{"compound": "Zr₃MnGa₃", "space_group": "C2/m, monoclinic", "method": "r2SCAN", "mean Bader charge (Zr) [e]": 1.36, "mean Bader charge (Mn) [e]": -0.12, "mean Bader charge (Ga) [e]": -1.32}
{"compound": "Hf2Pd2AlSb", "space_group": "I-42d", "method": "r2SCAN", "mean Bader charge (Hf) [e]": 1.70, "mean Bader charge (Pd) [e]": -2.10, "mean Bader charge (Al) [e]": 1.25, "mean Bader charge (Sb) [e]": -0.44}